Calculated properties

When monoclinic CsAsSe3 (space group P2_1) is calculated with r2SCAN+rVV10, the ΔE_hull is 0.0 meV/atom, the crystal binding energy relative to isolated atoms is 3.01 eV/atom and the ρ is 4.44 g/cc.
We ran r2SCAN+rVV10 on orthorhombic C10H8Br2CdN2 (space group Pban) and found that its ΔE_hull is 190 meV/atom, its crystal binding energy relative to isolated atoms is 4.91 eV/atom and its ρ is 2.51 g/cc.
We ran r2SCAN+rVV10 on triclinic C28H32Br2CuN8O2 (space group P-1) and found that its ΔE_hull is 187 meV/atom, its crystal binding energy relative to isolated atoms is 4.81 eV/atom and its ρ is 1.72 g/cc.
We ran r²SCAN on monoclinic SrPuF5 (space group C2/c) and found that its ΔE_hull is 61 meV/atom, its crystal binding energy relative to isolated atoms is 5.50 eV/atom, its ρ is 6.91 g/cc and its formation energy with SOC is -4.138 eV/atom.
When triclinic MgNiP2O7 (space group P-1) is calculated with r2SCAN+U, the ΔE_hull is 4 meV/atom and the ρ is 3.59 g/cc.
When orthorhombic Na2ZnCoF7 (space group Imma) is calculated with r2SCAN+U, the ΔE_hull is 11 meV/atom and the ρ is 3.68 g/cc.
When monoclinic FeTiV4O12 (space group C2) is calculated with r2SCAN+U, the ΔE_hull is 62 meV/atom and the ρ is 3.38 g/cc.
When tetragonal RbNa2SbS4 (space group I-42m) is calculated with r2SCAN+rVV10, the ΔE_hull is 0.0 meV/atom, the crystal binding energy relative to isolated atoms is 3.27 eV/atom, the ρ is 2.85 g/cc and the formation energy with SOC is -0.998 eV/atom.